crystal	symmetry	theory	remark	result
copper tin arsenide (CuSnAs₂)	Pmn2₁	r2SCAN meta-GGA	-	cell volume 189.8 Å³; number of atoms in the cell 8
tantalum zirconium nitride (TaZrN₂)	P4/mmm	MACE-MPA-0 (machine-learned potential)	-	cell volume 46.25 Å³; number of atoms in the cell 4
TiSe (titanium monoselenide)	P6₃/mmc	rMS-RPBEl	-	cell volume 68.53 Å³; number of atoms in the cell 4
Y₄Te₃Se₄	C2/m	GGA-PBEsol	-	cell volume 632.0 Å³; number of formula units Z 2; volume per atom 28.73 Å³
intermetallic WNi₄	I4/m	SevenNet-0 (machine-learned potential)	-	cell volume (10 atoms) 117.1 Å³; volume per atom 11.71 Å³
potassium zinc cobalt fluoride (K₂ZnCoF₆)	P4/mmm	r²SCAN+U	-	cell volume (Z = 1) 133.4 Å³
intermetallic YThPd₂Sn₂	P3m1	r2SCAN meta-GGA	-	cell volume (6 atoms) 141.0 Å³
Ta3As5	Cmcm	r2SCAN meta-GGA	doubtful: this method may have relaxed the cell to another structure than the given one	cell volume (Z = 4) 686.9 Å³; volume per atom 21.47 Å³
magnesium silver phosphide (MgAg₅P)	P4/mmm	SevenNet-l3i5 (machine-learned potential)	-	cell volume (Z = 1) 130.1 Å³
Al₂PAs	P4̄m2	GFN1-xTB (tight binding)	-	cell volume 172.0 Å³; number of formula units Z 2; volume per atom 21.50 Å³
intermetallic TiIr	Cmmm	HSE06 hybrid DFT	-	cell volume 117.8 Å³; number of formula units Z 4; volume per atom 14.72 Å³
tantalum lead selenide (TaPbSe₂)	P6̄m2	DFT-LDA	-	cell volume (4 atoms) 92.70 Å³; volume per atom 23.17 Å³
TeBiBr	P3m1	DFT-LDA	-	cell volume 97.46 Å³; number of formula units Z 1
Zn₄Al₁₃O₂₂(NO₂)₂F	P1̄	r²SCAN+rVV10	-	cell volume (Z = 1) 445.7 Å³
beryllium mercury cadmium selenide (BeHgCdSe₃)	Imm2	BLYP	-	cell volume 323.4 Å³; number of formula units Z 2
NaLaTe₂O₈	I4̄	HSE06 hybrid DFT	-	cell volume (24 atoms) 338.4 Å³
Ba(OH)2·H2O	Cm	r²SCAN+rVV10	-	cell volume 169.8 Å³; number of formula units Z 2
Cu₃PSe₄ (copper selenophosphate)	P4̄3m	PET-OMat-S (machine-learned potential)	-	cell volume 168.9 Å³; number of formula units Z 1; volume per atom 21.12 Å³
BaSr₂MgGe₂O₈	P3̄m1	rigid-ion Morse (force field)	-	cell volume (14 atoms) 202.1 Å³; volume per atom 14.44 Å³
tin lead silicide (SnPb₂Si)	R3m	r2SCAN meta-GGA	-	cell volume (hexagonal axes) 821.7 Å³; number of formula units Z 6
Li2Bi2ZrO4Se2	I4/mmm	rev-vdW-DF2	-	cell volume 343.9 Å³; number of atoms in the cell 22; volume per atom 15.63 Å³
GaB₃N₂P₂	Amm2	GGA-PBEsol	-	cell volume (Z = 2) 165.3 Å³
Mn6Pt5Ni	Pmmm	PET-OMat-S (machine-learned potential)	-	cell volume 174.8 Å³; number of formula units Z 1; volume per atom 14.57 Å³
zinc-blende copper(I) bromide	-	RPBE+D3	-	cell volume 180.2 Å³; number of formula units Z 4